Calculated properties

Rb2C2 in Pnma / r2SCAN / C44 10.0 GPa / C55 8.8 GPa / C66 7.0 GPa